Simulation summary

With r²SCAN, we obtain for BaIr<sub>2</sub>P<sub>2</sub> (I4/mmm) a states at the Fermi level per eV per atom of its element (Ba 5d) of 0.68, a states at the Fermi level per eV per atom of its element (Ir 5d) of 0.36 and a states at the Fermi level per eV per atom of its element (P 3p) of 0.31.